DFT results

crystal, symmetry, method, result
Pd₈BaO₁₆, Pc, r²SCAN, unit-cell volume 621.0 Å³; number of atoms in the cell 50; volume per atom 12.42 Å³
TiZr₃Se₄, Fdd2, GGA-PBEsol, unit-cell volume 1193 Å³; number of formula units Z 8
CuPdHf, I4mm, HISS, unit-cell volume 96.12 Å³; number of atoms in the cell 6; volume per atom 16.02 Å³
Y₂C₆Te₃, P3̄m1, r2SCAN+rVV10, unit-cell volume 228.8 Å³; number of atoms in the cell 11
Be3SiO5, P21, r²SCAN, unit-cell volume (Z = 4) 297.0 Å³
Ga₂NP, P6̄m2, vdW-DF-cx, unit-cell volume (Z = 1) 79.05 Å³; volume per atom 19.76 Å³
Sn₂AuInCu₂, P4̄m2, r²SCAN, unit-cell volume 120.4 Å³; number of formula units Z 1; volume per atom 20.07 Å³
PtI₂, I4/mmm, r²SCAN, unit-cell volume 1480 Å³; number of formula units Z 14